Within PBE+U, orthorhombic LiMn₂O₂F₃ in Cmcm is found to have a largest spin moment on one atom of 3.850 μB.